Calculated properties

formula  symmetry  case  functional  remark  result
orthorhombic BaSbO(BO3)  Pnma  oxygen vacancy, crystallographic site 4c, frac. coords. [0.41, 0.25, 0.58]  HSE06  further charges may be stable  (0/2+) level relative to the valence band maximum 2.53 eV; (0/2+) level's depth below the conduction band minimum 2.30 eV
orthorhombic BaAl4O7  Pmn21  magnesium substituting for aluminum, 4b site (0.25, 0.18, 0.47)  r2SCAN with HSE06 band edges  -  (0/+) level relative to the valence band maximum 0.95 eV; (0/+) level's depth below the conduction band minimum 5.11 eV; (−/0) level relative to the valence band maximum 1.29 eV; (−/0) level's depth below the conduction band minimum 4.77 eV
orthorhombic MgSn2O5  Cmcm  aluminum substituting for magnesium  r2SCAN with HSE06 band edges  -  (0/+) level relative to the valence band maximum 3.55 eV; (0/+) level's depth below the conduction band minimum 0.05 eV
tetragonal ordered Mg0.25Cd0.25Zn0.5Se  I-42m  fluorine substituting for selenium  r2SCAN+rVV10 with HSE06 band edges  -  (−/+) level relative to the valence band maximum 1.93 eV; (−/+) level's depth below the conduction band minimum 0.50 eV
As2SO6  P21212  F on O's site, site 4c at 0.09 0.24 0.87  DD-RSH-CAM  further charges may be stable  (0/+) level relative to the valence band maximum 3.96 eV; (0/+) level's depth below the conduction band minimum 3.49 eV; (−/0) level relative to the valence band maximum 4.37 eV; (−/0) level's depth below the conduction band minimum 3.08 eV
Mg2ZnSe2S  Cmc21  N on Se's site  r2SCAN with HSE06 band edges  further charges may be stable  (−/0) level relative to the valence band maximum 0.89 eV; (−/0) level's depth below the conduction band minimum 2.65 eV
monoclinic ordered AgInSe1.5S0.5  C2  selenium vacancy, crystallographic site 4c, frac. coords. [0.24, 0.24, 0.24]  DD-RSH-CAM  -  (0/2+) level relative to the valence band maximum 0.54 eV; (0/2+) level's depth below the conduction band minimum 1.00 eV
rutile TiO2  P42/mnm  copper substituting for titanium  HSE06  further charges may be stable  (2−/−) level relative to the valence band maximum 0.96 eV; (2−/−) level's depth below the conduction band minimum 2.44 eV; (3−/2−) level relative to the valence band maximum 2.87 eV; (3−/2−) level's depth below the conduction band minimum 0.53 eV
alpha-quartz SiO2  P3221  interstitial H next to interstitial H  r2SCAN  H_i–H_i(+2) is lower with its parts further apart  (0/2+) level relative to the valence band maximum 1.74 eV
monoclinic ordered AgBSe0.5S1.5  C2  interstitial hydrogen  r2SCAN with HSE06 band edges  -  (−/+) level relative to the valence band maximum 1.01 eV; (−/+) level's depth below the conduction band minimum 1.73 eV
monoclinic Sr2BiScO6  P21/c  scandium on the bismuth site  DD-RSH-CAM  -  (2−/0) level relative to the valence band maximum 2.24 eV; (2−/0) level's depth below the conduction band minimum 2.77 eV
orthorhombic ZnInAlO4  Cmcm  scandium substituting for zinc  r2SCAN with HSE06 band edges  further charges may be stable  (0/+) level relative to the valence band maximum 3.30 eV; (0/+) level's depth below the conduction band minimum 0.03 eV
triclinic ordered Hf0.5Ti0.5O2  P-1  niobium substituting for titanium  HSE06  further charges may be stable  (0/+) level relative to the valence band maximum 3.89 eV; (0/+) level's depth below the conduction band minimum 1.07 eV
CsCdAsSe3  P21/c  Ge on As's site  r2SCAN+rVV10 with HSE06 band edges  -  (−/0) level relative to the valence band maximum 1.34 eV; (−/0) level's depth below the conduction band minimum 1.49 eV
corundum-type In2O3  R-3c  C on O's site  HSE06  further charges may be stable  (3+/4+) level relative to the valence band maximum 2.01 eV; (3+/4+) level's depth below the conduction band minimum 0.73 eV; (2+/3+) level relative to the valence band maximum 2.49 eV; (2+/3+) level's depth below the conduction band minimum 0.25 eV; (+/2+) level relative to the valence band maximum 2.66 eV; (+/2+) level's depth below the conduction band minimum 0.07 eV
Bi6Ti3TeO18  P1  Al on Ti's site, site 1a at 0.19 0.05 0.42  r2SCAN with HSE06 band edges  further charges may be stable  (−/+) level relative to the valence band maximum 0.68 eV; (−/+) level's depth below the conduction band minimum 3.06 eV
amorphous HfAl2O5  -  interstitial Ca, mean over sites  r2SCAN  the same calculation in HSE06 failed its lab check; a learned potential made the glass  (+/2+) level relative to the valence band maximum 3.92 eV; (0/+) level relative to the valence band maximum 3.95 eV; (0/2+) level relative to the valence band maximum 3.94 eV
CsOH·3H2O  P21/c  Cs vacancy  r2SCAN+rVV10 with HSE06 band edges  further charges may be stable  (−/0) level relative to the valence band maximum 2.39 eV; (−/0) level's depth below the conduction band minimum 4.12 eV
monoclinic Cu2CdGeSeS3  Cm  interstitial hydrogen  HSE06  -  (−/+) level relative to the valence band maximum 1.22 eV; (−/+) level's depth below the conduction band minimum 0.19 eV
orthorhombic TeO2  Fdd2  oxygen vacancy  HSE06  further charges may be stable  (0/2+) level relative to the valence band maximum 1.92 eV; (0/2+) level's depth below the conduction band minimum 2.48 eV
orthorhombic YBiO3  Pnma  bismuth on the yttrium site  r2SCAN with HSE06 band edges  further charges may be stable  (0/2+) level relative to the valence band maximum 0.65 eV; (0/2+) level's depth below the conduction band minimum 3.29 eV
rhombohedral KZn2(BO3)Cl2  R32  sulfur substituting for chlorine  r2SCAN with HSE06 band edges  -  (−/0) level relative to the valence band maximum 2.94 eV; (−/0) level's depth below the conduction band minimum 2.65 eV
cubic ordered ZnSe0.25S0.75  P-43m  samarium substituting for zinc  r2SCAN with HSE06 band edges  4f levels left out  (0/+) level relative to the valence band maximum 3.00 eV; (0/+) level's depth below the conduction band minimum 0.03 eV; (−/0) level relative to the valence band maximum 3.01 eV; (−/0) level's depth below the conduction band minimum 0.02 eV
perovskite KMgF3  -  interstitial fluorine  r2SCAN with HSE06 band edges  -  (0/+) level relative to the valence band maximum 0.96 eV; (0/+) level's depth below the conduction band minimum 8.64 eV; (−/0) level relative to the valence band maximum 3.27 eV; (−/0) level's depth below the conduction band minimum 6.34 eV
triclinic ordered GeSe0.75S0.25  P-1  interstitial hydrogen  DD-RSH-CAM  -  (−/+) level relative to the valence band maximum 0.87 eV; (−/+) level's depth below the conduction band minimum 0.58 eV
yavapaiite-type BaHf(PO4)2  -  interstitial hydrogen  HSE06  further charges may be stable  (−/+) level relative to the valence band maximum 4.58 eV; (−/+) level's depth below the conduction band minimum 2.25 eV
hexagonal Bi3(TeO6)(BO3)  P63  tellurium vacancy  HSE06  -  (6−/4−) level relative to the valence band maximum 2.02 eV; (6−/4−) level's depth below the conduction band minimum 2.01 eV
orthorhombic YBO2Se  Cmc21  silicon substituting for boron  DD-RSH-CAM  -  (0/+) level relative to the valence band maximum 2.13 eV; (0/+) level's depth below the conduction band minimum 2.18 eV; (−/0) level relative to the valence band maximum 2.40 eV; (−/0) level's depth below the conduction band minimum 1.91 eV
cubic ordered In0.875Al0.125P  F-43m  interstitial hydrogen  HSE06  -  (−/+) level relative to the valence band maximum 1.23 eV; (−/+) level's depth below the conduction band minimum 0.47 eV
TiGeO4  Cmmm  interstitial Ge  r2SCAN with HSE06 band edges  further charges may be stable  (3+/4+) level relative to the valence band maximum 2.39 eV; (3+/4+) level's depth below the conduction band minimum 0.50 eV
hexagonal Y2O2S  P-3m1  Y vacancy  HSE06  -  (+/3+) level relative to the valence band maximum 1.24 eV; (+/3+) level's depth below the conduction band minimum 2.90 eV; (3−/+) level relative to the valence band maximum 1.36 eV; (3−/+) level's depth below the conduction band minimum 2.78 eV
monoclinic Sr2Bi2O5  P21/m  cerium substituting for bismuth, 2e site (0.62, 0.25, 0.04)  HSE06  further charges may be stable  (0/+) level relative to the valence band maximum 2.45 eV; (0/+) level's depth below the conduction band minimum 0.76 eV